crystal, space group, functional, result
Pt9Au6B2, "P31m, trigonal", DFT-r2SCAN, cell volume 258.9 Å³; number of formula units Z 1
CsKSnF6, "C2, monoclinic", DFT-r2SCAN, cell volume 406.6 Å³; number of atoms in the cell 18
DyHI2, P63/mmc, r²SCAN+rVV10, cell volume (Z = 2) 211.9 Å³
Cu2ZnSiS2Se2, "Fmm2, orthorhombic", MACE-MPA-0 (machine-learned potential), cell volume 644.0 Å³; number of formula units Z 4; volume per atom 20.12 Å³
HfTi2VO8, "P-1, triclinic", PET-OMat-S (machine-learned potential), cell volume 133.3 Å³; number of formula units Z 1; volume per atom 11.11 Å³
TaV2N, "C2/m, monoclinic", MACE-MPA-0 (machine-learned potential), cell volume (8 atoms) 98.56 Å³
Ba3SiSe5, "I4/mcm, tetragonal", DFT-PBEsol, cell volume 1045 Å³; number of atoms in the cell 36; volume per atom 29.02 Å³
Co3NiSi8, "Cmmm, orthorhombic", GFN1-xTB (tight binding), cell volume (Z = 2) 333.4 Å³
ordered In0.25Ga0.5Al0.25P, "Amm2, orthorhombic", DFT-PBEsol, cell volume 343.4 Å³; number of atoms in the cell 16; volume per atom 21.46 Å³
Zr2O, "P-3m1, trigonal", DFT-HSE06, cell volume 47.68 Å³; number of atoms in the cell 3
NiTaN2, "C2/m, monoclinic", DFT-r2SCAN, cell volume (Z = 4) 195.4 Å³
CuHg2AlS4, "I-4, tetragonal", DFT-r2SCAN, cell volume 349.5 Å³; number of formula units Z 2
ScPo, P63/mmc, PET-MAD-S 1.6 (machine-learned potential), cell volume 111.6 Å³; number of atoms in the cell 4
O3-NaNiO2, "R-3m, rhombohedral", DFT-PBEsol, "cell volume (hexagonal axes, Z = 3) 116.8 Å³"
CsKTeBr4, "Pmmm, orthorhombic", DFT-r2SCAN, cell volume 286.9 Å³; number of formula units Z 1; volume per atom 40.99 Å³
La2SbSe, "Fd-3m, cubic", PET-OMat-S (machine-learned potential), cell volume 2029 Å³; number of formula units Z 16
LuHfGe4, "Pm, monoclinic", SevenNet-0 (machine-learned potential), cell volume (Z = 1) 115.3 Å³
Sc4TaP4N, "Immm, orthorhombic", DFT-r2SCAN, cell volume 332.6 Å³; number of formula units Z 2
Li3H3ICl2Br3, Cm, DFT-r2SCAN, cell volume 583.4 Å³; number of formula units Z 2; volume per atom 24.31 Å³
Li2RhIn, "F-43m, cubic", DFT (LDA), cell volume 232.9 Å³; number of atoms in the cell 16; volume per atom 14.56 Å³
Sr2RhSn2, C2/m, DFT-r2SCAN, cell volume 574.4 Å³; number of atoms in the cell 20
CaCrF5, "C2/c, monoclinic", DFT-PBEsol, cell volume 391.5 Å³; number of formula units Z 4; volume per atom 13.98 Å³
Pt3Li2, P-3m1, r²SCAN+SOC, cell volume (5 atoms) 70.19 Å³
Na2AlH5, "P4/mmm, tetragonal", r²SCAN+rVV10, cell volume 94.37 Å³; number of formula units Z 1
NaC2N3, "C2, monoclinic", DFT-r2SCAN, cell volume (36 atoms) 413.6 Å³
Mg4AlSn, "P4/mmm, tetragonal", PET-OMAD-S (machine-learned potential), cell volume (Z = 1) 148.9 Å³
ordered In0.5Al0.5P, "P-4m2, tetragonal", DFT-PBE, cell volume 93.68 Å³; number of atoms in the cell 4
MgBeZnSe3, "P3m1, trigonal", MACE-MPA-0 (machine-learned potential), cell volume (Z = 1) 136.2 Å³
NaAlAs4, Pnma, r²SCAN+rVV10, cell volume (24 atoms) 559.4 Å³
rhombohedral BiAlO3, "R3c, rhombohedral", MS1, cell volume (hexagonal axes) 335.7 Å³; number of formula units Z 6; volume per atom 11.19 Å³
MgY2Ge2, "P4/mbm, tetragonal", SevenNet-0 (machine-learned potential), cell volume 226.7 Å³; number of atoms in the cell 10
CdI2-type SiS2, P-3m1, r²SCAN+D4, cell volume 54.99 Å³; number of formula units Z 1; volume per atom 18.33 Å³